Simulation summary

## orthorhombic Co2O3 (space group Pbcn)
r2SCAN results
total magnetic moment per formula unit: 0.00 μB

## Ti3Mo (space group Cmcm)
r2SCAN results
total magnetic moment per formula unit: 0.00 μB

## trigonal MnCrNbO6 (space group P312)
r2SCAN+rVV10 results
total magnetic moment per formula unit: 0.00 μB

## tetragonal V2O5 (space group P4/n)
r2SCAN results
total magnetic moment per formula unit: 0.00 μB

## orthorhombic Cs2CuPdI5 (space group Pmm2)
r2SCAN+rVV10 results
total magnetic moment per formula unit: 0.00 μB

## orthorhombic SmSF (space group Amm2)
r2SCAN results
remark: 4f moments left out
total magnetic moment per formula unit: 0.00 μB

## orthorhombic Sr3LaRuZnO8 (space group Amm2)
r2SCAN results
remark: other calculations of this phase find no net moment
total magnetic moment per formula unit: 3.00 μB

## tetragonal Fe5Co3Pd2 (space group P4/mmm)
HSE06 results
remark: another spin order may be lower
total magnetic moment per formula unit: 22.13 μB